tetradymite (Bi2Te2S), n-type carriers / r2SCAN + spin-orbit coupling (remark: The undoped crystal's own electrons and holes change the coefficient by 10 μV/K or more up to 10¹⁸ per cm³ at 300 K, up to 10¹⁹ at 600 K and up to 10¹⁹ at 900 K, and the second set's often at heavier doping and lower temperature too. Those values hang on the gap, and on giving electrons and holes the same relaxation time. r2SCAN usually makes a gap too narrow. HSE06 gives these bands a gap of 0.18 eV) / largest ratio of power factor to scattering time at 600 K with a thermopower of at least 100 μV/K in magnitude: 7.6 ×10¹⁰ W/(m K² s) / largest ratio of power factor to scattering time at 900 K with a thermopower of at least 100 μV/K in magnitude: 13 ×10¹⁰ W/(m K² s)
I-copper tungsten sulfide, hole transport / r2SCAN + spin-orbit coupling / max. power factor/τ (T = 300 K): 17 ×10¹⁰ W/(m K² s) / max. power factor/τ (T = 600 K): 37 ×10¹⁰ W/(m K² s) / max. power factor/τ (T = 900 K): 51 ×10¹⁰ W/(m K² s)
BaCuSb (P6_3/mmc, No. 194), n-type carriers / HSE06 + spin-orbit coupling / max. power factor/τ (T = 300 K): 12 ×10¹⁰ W/(m K² s) / max. power factor/τ (T = 600 K): 38 ×10¹⁰ W/(m K² s) / max. power factor/τ (T = 900 K): 66 ×10¹⁰ W/(m K² s)
CdZnSe2 (P-4m2, No. 115), hole transport / HSE06 + spin-orbit coupling / largest ratio of power factor to scattering time at room temperature with a thermopower of at least 100 μV/K in magnitude: 6.6 ×10¹⁰ W/(m K² s) / largest ratio of power factor to scattering time at 600 K with a thermopower of at least 100 μV/K in magnitude: 21 ×10¹⁰ W/(m K² s)
Rb2PdI2Br4 (I4/mmm), electrons / r2SCAN + spin-orbit coupling (remark: The undoped crystal's own electrons and holes change the coefficient by 10 μV/K or more up to 10¹⁹ per cm³ at 600 K and up to 10¹⁹ at 900 K, and the second set's often at heavier doping and lower temperature too. Those values hang on the gap, and on giving electrons and holes the same relaxation time. r2SCAN usually makes a gap too narrow. HSE06 gives these bands a gap of 0.85 eV) / max. power factor/τ (T = 300 K): 13 ×10¹⁰ W/(m K² s) / max. power factor/τ (T = 600 K): 37 ×10¹⁰ W/(m K² s) / max. power factor/τ (T = 900 K): 59 ×10¹⁰ W/(m K² s)
Ba3V2Se8 (R-3m), holes / r2SCAN + spin-orbit coupling (remark: The undoped crystal's own electrons and holes change the coefficient by 10 μV/K or more up to 10¹⁸ per cm³ at 900 K, and the second set's often at heavier doping and lower temperature too. Those values hang on the gap, and on giving electrons and holes the same relaxation time. r2SCAN usually makes a gap too narrow. HSE06 gives these bands a gap of 1.50 eV) / largest ratio of power factor to scattering time at room temperature with a thermopower of at least 100 μV/K in magnitude: 6.0 ×10¹⁰ W/(m K² s) / largest ratio of power factor to scattering time at 600 K with a thermopower of at least 100 μV/K in magnitude: 19 ×10¹⁰ W/(m K² s)
Nd2O2Se (P-3m1), holes / r2SCAN + spin-orbit coupling / max. power factor/τ (T = 300 K): 5.1 ×10¹⁰ W/(m K² s) / max. power factor/τ (T = 600 K): 14 ×10¹⁰ W/(m K² s) / max. power factor/τ (T = 900 K): 26 ×10¹⁰ W/(m K² s)
SrZnSn (P6_3/mmc, No. 194), n-type carriers / r2SCAN + spin-orbit coupling (remark: The undoped crystal's own electrons and holes change the coefficient by 10 μV/K or more up to 10²¹ per cm³ at 300 K, up to 10²¹ at 600 K and up to 10²¹ at 900 K, and the second set's often at heavier doping and lower temperature too. Those values hang on the overlap, and on giving electrons and holes the same relaxation time. r2SCAN can close a real gap. HSE06 gives these bands no gap) / max. power factor/τ (T = 300 K): 14 ×10¹⁰ W/(m K² s) / max. power factor/τ (T = 600 K): 40 ×10¹⁰ W/(m K² s) / max. power factor/τ (T = 900 K): 53 ×10¹⁰ W/(m K² s)